DFT results

## sigma-Ta2Al (space group P4_2/mnm, No. 136)
HSE06 results
unit cell dimension a: 9.914 angstrom
c lattice constant: 5.189 angstrom
measured: a = 9.828, c = 5.232 Å (Nb2Al type)

## tetragonal Sr2AgZn7 (space group P-4m2, No. 115)
r2SCAN results
L* value: 89
a* (CIELAB colour): 0.00
CIELAB yellow-blue coordinate b*: 3
CIELAB chroma: 3

## TaAl4 (space group I4/m)
r2SCAN results
remark: elastically unstable
elastic stiffness C16: 3.9 GPa

## B19 WIr (space group Pmma, No. 51)
WC results
near-Fermi-level density of states (DOS, window half-width ≈ 0.4 eV): 0.641 states/eV per atom